Pt (platinum) [Fm-3m, No. 225], ε_biax = +1.2% in the (001) plane
functional: DFT (PBEsol)
ab-plane ρ × λ: 3.538 10⁻¹⁶ Ω m²
ρ_0λ along c: 3.432 10⁻¹⁶ Ω m²
energy difference ΔE with respect to the unstrained lattice: 3.439 meV atom⁻¹
⟨σ_∥⟩ (tension positive): 2.882 GPa

lanthanum magnesium germanide (LaMg2Ge2) [P-3m1, No. 164]
functional: r2SCAN meta-GGA
ab-plane ρ × λ: 15.65 10⁻¹⁶ Ω m²
ρ_0λ along c: 16.31 10⁻¹⁶ Ω m²
Voigt-Reuss-Hill Poisson ratio ν_VRH: 0.284
longitudinal wave velocity of the polycrystalline aggregate: 4.679 km s⁻¹
transverse elastic wave velocity in the polycrystal: 2.570 km s⁻¹
elastic-constant Debye temperature T_D: 291.1 K

PtAl2 (platinum dialuminide) [P-3m1, No. 164]
functional: DFT (PBEsol)
ab-plane ρ × λ: 11.77 10⁻¹⁶ Ω m²
ρ_0λ along c: 9.060 10⁻¹⁶ Ω m²

CsCl-type ruthenium aluminide, -2.25% biaxial strain in (111), no Poisson relaxation
functional: DFT (PBE)
ab-plane ρ × λ: 5.361 10⁻¹⁶ Ω m²
ρ_0λ along c: 5.533 10⁻¹⁶ Ω m²
energy difference ΔE with respect to the unstrained lattice: 22.94 meV atom⁻¹
⟨σ_∥⟩ (tension positive): -12.63 GPa

Ru-Ni compound RuNi [R-3m, No. 166]
functional: r2SCAN meta-GGA
ab-plane ρ × λ: 4.565 10⁻¹⁶ Ω m²
ρ_0λ along c: 5.019 10⁻¹⁶ Ω m²

molybdenum vanadium carbide (MoVC2) [R3m, No. 160]
functional: r2SCAN meta-GGA
ab-plane ρ × λ: 8.771 10⁻¹⁶ Ω m²
ρ_0λ along c: 9.175 10⁻¹⁶ Ω m²

Ta2WCN2 [P-6m2]
functional: DFT (PBEsol)
ab-plane ρ × λ: 17.98 10⁻¹⁶ Ω m²
ρ_0λ along c: 241.6 10⁻¹⁶ Ω m²
Voigt-Reuss-Hill Poisson ratio ν_VRH: 0.246
longitudinal wave velocity of the polycrystalline aggregate: 6.493 km s⁻¹
transverse elastic wave velocity in the polycrystal: 3.767 km s⁻¹
elastic-constant Debye temperature T_D: 566.3 K

TaSiC2 [R-3m]
functional: r2SCAN meta-GGA
ab-plane ρ × λ: 11.72 10⁻¹⁶ Ω m²
ρ_0λ along c: 9.066 10⁻¹⁶ Ω m²

NiRhAl [P3m1]
functional: DFT (PBE)
ab-plane ρ × λ: 7.357 10⁻¹⁶ Ω m²
ρ_0λ along c: 18.15 10⁻¹⁶ Ω m²

TaReMoP3 [P-6]
functional: DFT (PBEsol)
ab-plane ρ × λ: 36.98 10⁻¹⁶ Ω m²
ρ_0λ along c: 15.89 10⁻¹⁶ Ω m²
Voigt-Reuss-Hill Poisson ratio ν_VRH: 0.262
longitudinal wave velocity of the polycrystalline aggregate: 6.302 km s⁻¹
transverse elastic wave velocity in the polycrystal: 3.579 km s⁻¹
elastic-constant Debye temperature T_D: 486.8 K

hafnium molybdenum carbide (HfMoC) [P3m1, No. 156]
functional: DFT (PBEsol)
ab-plane ρ × λ: 17.11 10⁻¹⁶ Ω m²
ρ_0λ along c: 21.36 10⁻¹⁶ Ω m²

B1 lanthanum monosulfide, ε_biax = +2% in the (001) plane
functional: DFT (PBEsol)
ab-plane ρ × λ: 11.75 10⁻¹⁶ Ω m²
ρ_0λ along c: 10.62 10⁻¹⁶ Ω m²
energy difference ΔE with respect to the unstrained lattice: 13.66 meV atom⁻¹
⟨σ_∥⟩ (tension positive): 4.204 GPa

fcc aluminum, +1.6% biaxial strain in (111), no Poisson relaxation
functional: DFT (PBEsol)
ab-plane ρ × λ: 4.929 10⁻¹⁶ Ω m²
ρ_0λ along c: 5.043 10⁻¹⁶ Ω m²
energy difference ΔE with respect to the unstrained lattice: 4.537 meV atom⁻¹
⟨σ_∥⟩ (tension positive): 2.775 GPa

Ti2VCN2 [I4mm, No. 107]
functional: DFT (PBEsol)
ab-plane ρ × λ: 6.302 10⁻¹⁶ Ω m²
ρ_0λ along c: 18.16 10⁻¹⁶ Ω m²
Voigt-Reuss-Hill Poisson ratio ν_VRH: 0.222
longitudinal wave velocity of the polycrystalline aggregate: 10.09 km s⁻¹
transverse elastic wave velocity in the polycrystal: 6.032 km s⁻¹
elastic-constant Debye temperature T_D: 949.0 K

La-Cu compound LaCu2 [P6/mmm, No. 191]
functional: r2SCAN meta-GGA
ab-plane ρ × λ: 10.07 10⁻¹⁶ Ω m²
ρ_0λ along c: 15.69 10⁻¹⁶ Ω m²

WC-type molybdenum phosphide, 8 GPa
functional: DFT (PBEsol)
ab-plane ρ × λ: 12.20 10⁻¹⁶ Ω m²
ρ_0λ along c: 8.803 10⁻¹⁶ Ω m²

Pt2Si [I4/mmm], at 8 GPa
functional: r2SCAN meta-GGA
ab-plane ρ × λ: 17.07 10⁻¹⁶ Ω m²
ρ_0λ along c: 6.097 10⁻¹⁶ Ω m²

AlB2-type magnesium diboride [P6/mmm, No. 191], 10 GPa
functional: DFT (PBEsol)
ab-plane ρ × λ: 8.018 10⁻¹⁶ Ω m²
ρ_0λ along c: 9.722 10⁻¹⁶ Ω m²

gamma-titanium aluminide [P4/mmm, No. 123], 8 GPa
functional: DFT (PBEsol)
ab-plane ρ × λ: 7.582 10⁻¹⁶ Ω m²
ρ_0λ along c: 9.783 10⁻¹⁶ Ω m²

body-centered cubic rubidium, ε_biax = +0.8% in the (111) plane
functional: r2SCAN meta-GGA
ab-plane ρ × λ: 26.68 10⁻¹⁶ Ω m²
ρ_0λ along c: 26.81 10⁻¹⁶ Ω m²
energy difference ΔE with respect to the unstrained lattice: 0.188 meV atom⁻¹
⟨σ_∥⟩ (tension positive): 0.041 GPa

face-centered cubic palladium, -1.2% [001] uniaxial strain
functional: DFT-LDA
ab-plane ρ × λ: 3.968 10⁻¹⁶ Ω m²
ρ_0λ along c: 4.109 10⁻¹⁶ Ω m²
energy difference ΔE with respect to the unstrained lattice: 0.559 meV atom⁻¹
applied uniaxial stress (σ > 0 for tension): -1.081 GPa

MoB (molybdenum monoboride) [P-6m2, No. 187]
functional: DFT (PBEsol)
ab-plane ρ × λ: 6.442 10⁻¹⁶ Ω m²
ρ_0λ along c: 3.832 10⁻¹⁶ Ω m²

body-centered cubic vanadium, +1% biaxial strain in (001), no Poisson relaxation
functional: DFT (PBEsol)
ab-plane ρ × λ: 3.457 10⁻¹⁶ Ω m²
ρ_0λ along c: 3.407 10⁻¹⁶ Ω m²
energy difference ΔE with respect to the unstrained lattice: 3.418 meV atom⁻¹
⟨σ_∥⟩ (tension positive): 4.114 GPa

Hf-Au compound Hf2Au [I4/mmm, No. 139], ε_biax = +0.8% in the (001) plane
functional: r2SCAN meta-GGA
ab-plane ρ × λ: 19.35 10⁻¹⁶ Ω m²
ρ_0λ along c: 32.90 10⁻¹⁶ Ω m²
energy difference ΔE with respect to the unstrained lattice: 1.306 meV atom⁻¹
⟨σ_∥⟩ (tension positive): 1.267 GPa

hexagonal tungsten carbide [P-6m2, No. 187], -2.4% [0001] uniaxial strain
functional: DFT (PBE)
ab-plane ρ × λ: 19.90 10⁻¹⁶ Ω m²
ρ_0λ along c: 32.62 10⁻¹⁶ Ω m²
energy difference ΔE with respect to the unstrained lattice: 17.43 meV atom⁻¹
applied uniaxial stress (σ > 0 for tension): -22.25 GPa

β1-Cu3Al, ε_biax = +2.4% in the (001) plane
functional: r2SCAN meta-GGA
ab-plane ρ × λ: 7.103 10⁻¹⁶ Ω m²
ρ_0λ along c: 7.239 10⁻¹⁶ Ω m²

V2C (divanadium carbide) [P-3m1, No. 164], in the Nb2C lattice
functional: r2SCAN meta-GGA
ab-plane ρ × λ: 23.80 10⁻¹⁶ Ω m²
ρ_0λ along c: 28.21 10⁻¹⁶ Ω m²

Ti [P6/mmm]
functional: DFT (PBE)
ab-plane ρ × λ: 15.85 10⁻¹⁶ Ω m²
ρ_0λ along c: 17.56 10⁻¹⁶ Ω m²

bcc niobium, ε_biax = +0.75% in the (001) plane
functional: DFT (PBE)
ab-plane ρ × λ: 3.878 10⁻¹⁶ Ω m²
ρ_0λ along c: 3.802 10⁻¹⁶ Ω m²

rock-salt lanthanum monotelluride, ε_biax = -4.5% in the (111) plane
functional: DFT (PBEsol)
ab-plane ρ × λ: 14.86 10⁻¹⁶ Ω m²
ρ_0λ along c: 14.63 10⁻¹⁶ Ω m²
energy difference ΔE with respect to the unstrained lattice: 16.20 meV atom⁻¹
⟨σ_∥⟩ (tension positive): -1.866 GPa

hexagonal close-packed yttrium, +1.5% biaxial strain in (0001), no Poisson relaxation
functional: DFT (PBEsol)
ab-plane ρ × λ: 15.07 10⁻¹⁶ Ω m²
ρ_0λ along c: 6.309 10⁻¹⁶ Ω m²
energy difference ΔE with respect to the unstrained lattice: 4.231 meV atom⁻¹
⟨σ_∥⟩ (tension positive): 1.448 GPa

rock-salt titanium nitride, +2.4% [001] uniaxial strain
functional: r2SCAN meta-GGA
ab-plane ρ × λ: 5.966 10⁻¹⁶ Ω m²
ρ_0λ along c: 6.157 10⁻¹⁶ Ω m²
energy difference ΔE with respect to the unstrained lattice: 9.414 meV atom⁻¹
applied uniaxial stress (σ > 0 for tension): 12.21 GPa